DFT results

- C₁₀H₁₂O₁₄Y₂ (P1̄): r²SCAN+rVV10 mass-specific isochoric heat capacity at 298 K 0.833 J/g·K
- ordered Ge₀.₅Si₂.₅N₄ (F4̄3m), at 4 GPa: GFN1-xTB (tight binding) V/N 9.1 Å^3/atom
- Ho₃CuSiSe₇ (P6₃): r²SCAN (remark: 4f levels left out) hull distance 8 meV/atom, density 6.92 g/cc
- ScInS2 (P63/mmc): r²SCAN (remark: without LO-TO splitting) highest Γ-point phonon frequency 367 cm-1
- Cu₃AuS₂ (P1): r²SCAN+SOC (remark: The undoped crystal's own electrons and holes change the coefficient by 10 μV/K or more up to 10¹⁸ per cm³ at 600 K and up to 10¹⁹ at 900 K, and the second set's often at heavier doping and lower temperature too. Those values, of which some even have their sign reversed, hang on the gap, and on giving electrons and holes the same relaxation time. r2SCAN usually makes a gap too narrow. HSE06 gives these bands a gap of 1.12 eV) intrinsic conductivity per relaxation time σ/τ at room temperature along the least conductive axis 4.2e-05 ×10¹⁸ per Ω m s, intrinsic conductivity per relaxation time σ/τ at 600 K along the least conductive axis 0.017 ×10¹⁸ per Ω m s, intrinsic conductivity per relaxation time σ/τ at 900 K along the least conductive axis 0.18 ×10¹⁸ per Ω m s
- ordered In₀.₅Al₀.₅Se (C2/c), conduction-band electrons: HSE06+SOC 600 K Seebeck coefficient when doped to 1e+18 carriers per cubic centimeter -419 uV/K, 600 K Seebeck coefficient when doped to 1e+19 carriers per cubic centimeter -236 uV/K, 600 K Seebeck coefficient when doped to 1e+20 carriers per cubic centimeter -91 uV/K
- Mg2Pt3Al2 (R-3m): r²SCAN reflectance at a wavelength of 450 nm 54 %, reflectance at a wavelength of 550 nm 65 %, reflectance at a wavelength of 633 nm 63 %, reflectance at a wavelength of 650 nm 63 %
- Mn₄Rh₅Zn (P4/mmm): r²SCAN C11 271 GPa, C12 151 GPa, C13 136 GPa, C33 266 GPa, C44 105 GPa, C66 109 GPa